DFT results

* LaCoNiP2 [I-4m2, no. 119]: DFT (r2SCAN) volume 16.1 Å³ per atom
* NaCdAlCl6 [P312]: r2SCAN+rVV10 volume 23.4 Å³ per atom
* ZrPtSe3Te [P3m1]: r2SCAN+rVV10 density of states within about 0.2 eV of the Fermi level 0.141 states/eV per atom
* AgGa4Al3 [C2/m, no. 12]: DFT (r2SCAN) elastic constant (C11) 116 GPa, elastic constant (C12) 54.4 GPa, elastic constant (C13) 41.4 GPa, elastic constant (C22) 96.8 GPa, elastic constant (C23) 65.8 GPa, elastic constant (C33) 98.8 GPa
* Hf2NbIn [P4/mmm, no. 123]: DFT (r2SCAN) quadrupole coupling size (Nb) 87.4 MHz, highest NQR line (Nb) 14.6 MHz, field gradient Vzz (In) -6.95 ×10²¹ V/m², field gradient's asymmetry (In) 0.00, quadrupole coupling size (In) 130 MHz, highest NQR line (In) 21.6 MHz
* alpha-Gd2Mo3O12: DFT (r2SCAN) highest mode slope 1.1 cm-1/GPa, highest mode Gruneisen parameter 0.09, bulk modulus 74 GPa
* Cu3BSe4 [I-42m, no. 121]: DFT (r2SCAN) nearest neighbours (B–Se) 2.07 Å, nearest neighbours (Cu–Se) 2.37 Å
* Ge0.107Sn0.893S [Pnma, no. 62], random-alloy phase: r2SCAN+rVV10 mean nearest neighbour distances (Ge–S) 2.44 Å, mean nearest neighbour distances (Sn–S) 2.64 Å
* AgFeO2 [C2/c], at 600 K: r2SCAN+U lattice thermal conductivity 4.0 W/(m K), isotopically pure lattice thermal conductivity 4.0 W/(m K), lattice thermal conductivity in 100 nm grains 3.7 W/(m K), lattice thermal diffusivity 1.2 mm²/s, isochoric heat capacity 3.19 MJ/(m³ K), heat capacity weighted anharmonic linewidth percent of frequency 7.2
* NaTa0.25Sb0.75O3/YGaO3 on SrTiO3(001): a dielectric-dependent hybrid + SOC (remark: this method failed a lab check: barrier for electrons) electron barrier from the first layer into the second 2.344 eV
* ordered Rb0.4Na0.6H [C2/m, no. 12]: DFT (r2SCAN) electron density of states mass 0.62 m_e, effective density of conduction states at 300 K 1.2e+19 per cm³, distance to the next conduction band 0.88 eV, hole mass 3.4 m_e, hole density of states mass 6.2 m_e, effective density of valence states at 300 K 3.9e+20 per cm³
* In2Se [P63/mmc, no. 194]: r2SCAN+rVV10 resistivity times mean free path along worst axis 33.3 ×10⁻¹⁶ Ω m²